tetragonal AgHg2InTe4 (I-42m, tetragonal), temperature: 300 by HSE (remark: k-mesh untested) → κL along the highest-κL direction (BTE, HSE06, 300 K) 1.35 W/(m·K), average lattice thermal conductivity without isotope scattering at room temperature from the Boltzmann transport equation using HSE06 1.32 W/(m·K), HSE06 lattice thermal conductivity in the a direction at room temperature from the phonon BTE 1.35 W/(m·K), b-axis lattice thermal conductivity at room temperature (HSE06, phonon BTE) 1.35 W/(m·K), component of the lattice thermal conductivity tensor along c at room temperature (DFT-HSE06, BTE) 1.24 W/(m·K)
rhombohedral RbTaO3 (R-3, rhombohedral), temperature: 300 by HSE → κL along the highest-κL direction (BTE, HSE06, 300 K) 3.84 W/(m·K), average lattice thermal conductivity without isotope scattering at room temperature from the Boltzmann transport equation using HSE06 2.99 W/(m·K), τ_4ph⁻¹/τ_tot⁻¹ for heat-carrying phonons at room temperature (HSE06, Boltzmann equation) 9.0 %, mean free path above which phonons carry half of the heat at room temperature (Boltzmann transport, HSE06) 19.0 nm, HSE06 lattice thermal conductivity in the a direction at room temperature from the phonon BTE 3.84 W/(m·K), b-axis lattice thermal conductivity at room temperature (HSE06, phonon BTE) 3.84 W/(m·K)
Mg3HgO4 (Pmn21) by HSE → κL along the highest-κL direction (BTE, HSE06, 300 K) 14.18 W/(m·K), HSE06 gain in phonon thermal conductivity at room temperature on removing isotope scattering 3.1 %
trigonal LaZnSiH (P3m1, trigonal), temperature: 300 by HSE → κL along the highest-κL direction (BTE, HSE06, 300 K) 8.40 W/(m·K), average lattice thermal conductivity without isotope scattering at room temperature from the Boltzmann transport equation using HSE06 7.98 W/(m·K), τ_4ph⁻¹/τ_tot⁻¹ for heat-carrying phonons at room temperature (HSE06, Boltzmann equation) 8.9 %, mean free path above which phonons carry half of the heat at room temperature (Boltzmann transport, HSE06) 59.1 nm, HSE06 lattice thermal conductivity in the a direction at room temperature from the phonon BTE 8.40 W/(m·K), b-axis lattice thermal conductivity at room temperature (HSE06, phonon BTE) 8.40 W/(m·K)
monoclinic Na2MgGeO4 (Pc, monoclinic) by HSE → κL along the highest-κL direction (BTE, HSE06, 300 K) 8.79 W/(m·K)
tetragonal ZnAl2SiAs4 (I-42m, tetragonal), temperature: 300 by HSE → κL along the highest-κL direction (BTE, HSE06, 300 K) 30.13 W/(m·K), average lattice thermal conductivity without isotope scattering at room temperature from the Boltzmann transport equation using HSE06 31.13 W/(m·K), τ_4ph⁻¹/τ_tot⁻¹ for heat-carrying phonons at room temperature (HSE06, Boltzmann equation) 10.0 %, mean free path above which phonons carry half of the heat at room temperature (Boltzmann transport, HSE06) 370.6 nm, HSE06 lattice thermal conductivity in the a direction at room temperature from the phonon BTE 29.98 W/(m·K), b-axis lattice thermal conductivity at room temperature (HSE06, phonon BTE) 29.98 W/(m·K)
tetragonal MgNiO2 (P4/mmm, tetragonal), temperature: 300 by HSE (remark: without scattering by spins) → κL along the highest-κL direction (BTE, HSE06, 300 K) 44.41 W/(m·K), average lattice thermal conductivity without isotope scattering at room temperature from the Boltzmann transport equation using HSE06 45.53 W/(m·K), HSE06 lattice thermal conductivity in the a direction at room temperature from the phonon BTE 44.41 W/(m·K), b-axis lattice thermal conductivity at room temperature (HSE06, phonon BTE) 44.41 W/(m·K), component of the lattice thermal conductivity tensor along c at room temperature (DFT-HSE06, BTE) 40.93 W/(m·K)